Computed values

Crystal  Symmetry  Method  Remark  Bulk modulus [GPa]  observed
MgRhBi2  P-3m1, trigonal  DFT-r2SCAN  -  69  -
MgCd2HgS4  I-42m  PET-OMat-S (machine-learned potential)  -  53  -
SrTiIrO6  P312  DFT-r2SCAN  -  104  -
AuAl5Te8  P-42m, tetragonal  r²SCAN+rVV10  -  37  -
HfPt5  Cmmm, orthorhombic  DFT-r2SCAN  -  248  -
InGaSb2  P3m1  PET-OMAD-S (machine-learned potential)  -  44  -
TiNb14Al  P4/mmm, tetragonal  DFT-r2SCAN  -  166  -
BaCu2Ga3  Cmcm, orthorhombic  DFT-r2SCAN  -  75  -
NiIn2Se4  P1, triclinic  r²SCAN+rVV10  -  38  -
CaLaCuFeO6  Pc  r²SCAN+U  -  165  -
ZnMnF6  P-31c, trigonal  r²SCAN+U  -  49  -
MgAs4  P21/c  DFT-r2SCAN  -  50  -
Ba2ScO4  I4/mmm, tetragonal  DFT-r2SCAN  -  96  -
Sr2TcO4  I4/mmm, tetragonal  DFT-r2SCAN  -  142  -
ZrCoPtIn  F-43m, cubic  DFT-r2SCAN  -  161  -
MgPb3S4  R-3m, rhombohedral  PET-OMAD-S (machine-learned potential)  -  58  -
Zr6PtP2  P-62m, hexagonal  DFT-r2SCAN  -  139  -
CaPtAuGe2  P4/nmm, tetragonal  DFT-r2SCAN  -  105  -
Y(SO4)(OH)  P21/c  DFT-r2SCAN  -  70  -
Nd3ReO7  Cmcm, orthorhombic  DFT-r2SCAN  -  145  -
Sr2Fe(CO3)F5  P21/c, monoclinic  r²SCAN+U  -  60  -
huntite-type GdFe3(BO3)4  -  PBE+D3  D3 may have made this false  161  -
Na3Fe2SbO6  C2/m, monoclinic  r²SCAN+U  -  107  -
Se  C2221, orthorhombic  r²SCAN+rVV10  -  14  Se (hexagonal, P3121): bulk modulus = 9.1 GPa (298 K)